Calculated properties

## AsBiLu₂O₈ in C2, no. 5
r2SCAN meta-GGA results
lowest optical phonon at the zone centre (negative if imaginary): 70.61 cm⁻¹
mean electronic relative permittivity: 4.623
long-wavelength refractive index (mean over directions): 2.150

## LaPO3 in R3m
PET-OMAD-S (machine-learned potential) results
lowest optical phonon at the zone centre (negative if imaginary): 149.0 cm⁻¹

## BiK₂Na in P6₃/mmc, no. 194, -1% biaxial strain in the (0001) plane
r2SCAN meta-GGA results
lowest optical phonon at the zone centre (negative if imaginary): 32.59 cm⁻¹

## L12 Pd₃Ti, +1.5% uniaxial strain along [111]
MEAM (force field) results
lowest optical phonon at the zone centre (negative if imaginary): 129.5 cm⁻¹

## LiMgNaS₂ in P3m1, no. 156
PET-OMat-S (machine-learned potential) results
lowest optical phonon at the zone centre (negative if imaginary): 112.4 cm⁻¹

## Br₆Na₂PbSr in R3, no. 146
DFT (PBEsol) results
lowest optical phonon at the zone centre (negative if imaginary): 40.49 cm⁻¹
mean electronic relative permittivity: 3.511
long-wavelength refractive index (mean over directions): 1.874
birefringence (extraordinary less ordinary index): -0.007

## chalcopyrite AgGaS₂, -1.2% uniaxial strain along [110]
r2SCAN meta-GGA results
lowest optical phonon at the zone centre (negative if imaginary): 33.88 cm⁻¹

## B3 AlAs, +3% shear strain between [001] and [110]
r2SCAN meta-GGA results
lowest optical phonon at the zone centre (negative if imaginary): 353.2 cm⁻¹
mean lattice thermal conductivity at 300 K: 99.00 W/(m K)
mean lattice thermal conductivity at 300 K with a single isotope of each element: 99.00 W/(m K)
measured: unstrained AlAs (sphalerite, F-43m): thermal conductivity = 84 W/(m K) (300 K)

## MoN₃Sc in Ama2, no. 40
MACE-MPA-0 (machine-learned potential) results
lowest optical phonon at the zone centre (negative if imaginary): 88.43 cm⁻¹

## BaPbTe₂ in R3̄m, no. 166
DFT-LDA results
lowest optical phonon at the zone centre (negative if imaginary): 49.53 cm⁻¹

## AgGa₂Ti₂Zn in P6̄m2, no. 187, at 12 GPa
r2SCAN meta-GGA results
lowest optical phonon at the zone centre (negative if imaginary): 62.31 cm⁻¹

## MgPd5Te in P4/mmm
PET-OMat-S (machine-learned potential) results
lowest optical phonon at the zone centre (negative if imaginary): 86.68 cm⁻¹